{"compound": "Al3ScC3", "space_group": "R3m", "method": "r2SCAN", "total spin moment per formula unit [μB]": 0.00}
{"compound": "NiPd2Pt3Co4", "space_group": "P4/mmm", "method": "PBEsol", "remark": "another spin order may be lower", "total spin moment per formula unit [μB]": 10.03}
{"compound": "CrHf4N5", "space_group": "R-3m", "method": "rev-vdW-DF2", "total spin moment per formula unit [μB]": 2.02}
{"compound": "AuCu3-type Pt3Lu", "method": "revPBE", "total spin moment per formula unit [μB]": 0.00}
{"compound": "Rb5Fe3Cl12", "space_group": "Cm", "method": "r2SCAN+U+rVV10", "total spin moment per formula unit [μB]": 0.00}
{"compound": "Cd2Zn2TeSe3", "space_group": "C2", "method": "r2SCAN+rVV10", "total spin moment per formula unit [μB]": 0.00}
{"compound": "Sr16AgZr7O32", "space_group": "P-1", "method": "r2SCAN0", "remark": "the magnetic order is undecided", "total spin moment per formula unit [μB]": 1.00}
{"compound": "Ga3Ir4Sc", "space_group": "Im-3m", "method": "r2SCAN", "total spin moment per formula unit [μB]": 0.00}
{"compound": "La5YSc3Al6HfO23N", "space_group": "C2", "method": "HSE06", "total spin moment per formula unit [μB]": 0.00}
{"compound": "BiCr2AgF8", "space_group": "I422", "method": "r2SCAN+rVV10", "remark": "another spin order may be lower", "total spin moment per formula unit [μB]": 8.00}
{"compound": "SrAsBr", "space_group": "Pnma", "method": "PBE", "total spin moment per formula unit [μB]": 0.00}
{"compound": "CsCl-type BiTh", "method": "PBE", "total spin moment per formula unit [μB]": 0.00}
{"compound": "Al6Ni4Mn", "space_group": "Immm", "method": "r2SCAN", "total spin moment per formula unit [μB]": 0.00}
{"compound": "gadolinium stannate", "space_group": "C2/m", "method": "r2SCAN", "remark": "another spin order may be lower", "total spin moment per formula unit [μB]": 14.00}
{"compound": "CoPd5", "space_group": "P-62m", "method": "MS-B86bl", "total spin moment per formula unit [μB]": 4.05}
{"compound": "AlCuRuPt", "space_group": "P4_2/mmc", "method": "HISS", "remark": "another spin order may be lower", "total spin moment per formula unit [μB]": 1.39}
{"compound": "UAsS", "space_group": "I4/mmm", "method": "PBEsol", "total spin moment per formula unit [μB]": 2.09}
{"compound": "L12 Pt3Ge", "method": "r2SCAN", "total spin moment per formula unit [μB]": 0.00}
{"compound": "MgZn(SeO3)2", "space_group": "P21/c", "method": "r2SCAN", "total spin moment per formula unit [μB]": 0.00}
{"compound": "TiCrPdO6", "space_group": "P4_2nm", "method": "r2SCAN", "remark": "the magnetic order is undecided", "total spin moment per formula unit [μB]": 0.00}
{"compound": "Tc3Mo3RbCsSb3Se3", "space_group": "P2_1/m", "method": "r2SCAN+rVV10", "total spin moment per formula unit [μB]": 0.00}
{"compound": "HgRb2S2", "space_group": "I4/mmm", "method": "r2SCAN+rVV10", "total spin moment per formula unit [μB]": 0.00}
{"compound": "HgCuSeI", "space_group": "Pc", "method": "r2SCAN+rVV10", "total spin moment per formula unit [μB]": 0.00}
{"compound": "ZnTh2N2", "space_group": "I4/mmm", "method": "r2SCAN", "total spin moment per formula unit [μB]": 0.00}
{"compound": "frohbergite (iron ditelluride)", "method": "revTPSS", "total spin moment per formula unit [μB]": 0.00}
{"compound": "PuRbGe2Cl8", "space_group": "P-1", "method": "r2SCAN+U", "total spin moment per formula unit [μB]": 5.00}
{"compound": "GaPtO4", "space_group": "I4_1md", "method": "r2SCAN", "total spin moment per formula unit [μB]": 1.00}
{"compound": "ZrAg2Te3", "space_group": "C2/m", "method": "r2SCAN+rVV10", "total spin moment per formula unit [μB]": 0.00}
{"compound": "BaNd2CuO5", "space_group": "P4/mbm", "method": "r2SCAN", "remark": "4f moments left out; the magnetic order is undecided", "total spin moment per formula unit [μB]": 1.00}
{"compound": "LuMnGe", "space_group": "P4/nmm", "method": "r2SCAN", "total spin moment per formula unit [μB]": 0.00}
{"compound": "Ti4O6NF", "space_group": "Cm", "method": "r2SCAN+U", "total spin moment per formula unit [μB]": 0.00}
{"compound": "LiMgPdSn-type CoFeCrGe", "method": "LDA", "remark": "another spin order may be lower", "total spin moment per formula unit [μB]": 3.0}